Calculated properties

isotropic Eliashberg theory in r2SCAN gives tetragonal MgAg4 intermetallic (space group I4/m) a r2SCAN-based critical temperature within the isotropic Migdal–Eliashberg formalism of 0.0 K.